Computed values

Compound & Theory & Result \\
\hline
tetragonal Ca₂ZnN₂ (001)/cubic ZnSe (100) interface & r²SCAN+rVV10 & interface separation energy 1.09 J/m^2; minimum atom–atom distance between film and substrate 1.93 Å; interface dipole Δ -2.52 eV \\
P63/mmc WS2(0001) on C2/c SrGa4O7(100) & r²SCAN+rVV10 with HSE06 band edges & valence band offset E_v(WS₂) − E_v(SrGa₄O₇) 1.56 eV; conduction band offset E_c(WS₂) − E_c(SrGa₄O₇) -1.31 eV \\